Computed values

[r2SCAN] cesium rubidium gold bromide (CsRb5Au2Br4) [C2/m], (001) in-plane biaxial strain of -0.5%: static permittivity = 5
[r2SCAN] lanthanum rhodium boride (LaRh3B2) [P6/mmm]: plasma energy = 5.2 eV, root mean square Fermi speed = 0.53 ×10⁶ m/s, coupling weighted logarithmic mean phonon energy = 15 meV, coupling weighted root mean square phonon energy = 25 meV, lambda times mean square phonon energy = 530 meV², phonon energy below which half of lambda lies = 12 meV